Calculations on rhombohedral Sc3ZrAl8 [#160] with r2SCAN meta-GGA yield a bulk modulus of 102 GPa.
With r2SCAN meta-GGA, we obtain for Na6PbO5 [I4mm] a bulk modulus of 68 GPa.
With DFT (PBEsol), we obtain for tetragonal cesium tellurate [#139] a bulk modulus of 42 GPa.
With r2SCAN meta-GGA, we obtain for τ7-Fe2Al3Si3 a bulk modulus of 157 GPa.
With r2SCAN meta-GGA, we obtain for orthorhombic CaY2Cu2AgIn3 [#38] a bulk modulus of 71 GPa.
Calculations on monoclinic Y2In2Se5S [#8] with rVV10 yield a bulk modulus of 37 GPa.
Calculations on hexagonal dinickel germanide [#194] with r2SCAN meta-GGA yield a bulk modulus of 198 GPa.
With r2SCAN meta-GGA, we obtain for hexagonal BaPt3Ga2 [#191] a bulk modulus of 130 GPa.
With EAM (force field), we obtain for orthorhombic Fe3Pt2PdNi6 [#25] a bulk modulus of 177 GPa.
With r2SCAN meta-GGA, we obtain for triclinic Rb2InBiIBr5 [#1] a bulk modulus of 13 GPa.
With r2SCAN meta-GGA, we obtain for orthorhombic HfCoRhCu [#47] a bulk modulus of 186 GPa.
Calculations on monoclinic C9H11N3O2 [#9] with r2SCAN+rVV10 yield a bulk modulus of 12 GPa.
With r2SCAN meta-GGA, we obtain for tetragonal TiCrCo2 [#123] a bulk modulus of 182 GPa.
With HSE06 hybrid DFT, we obtain for tetragonal NiIn2 [#140] a bulk modulus of 83 GPa.
With DFT (PBEsol), we obtain for tetragonal Al4BP5 [#119] a bulk modulus of 96 GPa.
Calculations on MgZrCu4 [F-43m] with r2SCAN meta-GGA yield a bulk modulus of 128 GPa.